Calculated properties

crystal	symmetry	functional	result
monoclinic KSbB2O6	Cc	GGA-PBE	volume of the conventional unit cell 518.8 Å³; number of atoms in the cell 40
L10 AuAg	P4/mmm	PET-OMat-S (machine-learned potential)	volume of the conventional unit cell 35.60 Å³; number of formula units Z 1
rhombohedral PtNi3Al4	R3	CHGNet 0.3.0 (machine-learned potential)	volume of the conventional unit cell (hexagonal axes) 315.3 Å³; number of formula units Z 3
orthorhombic W2NbSi6	Fmmm	r²SCAN	volume of the conventional unit cell 496.2 Å³; number of formula units Z 4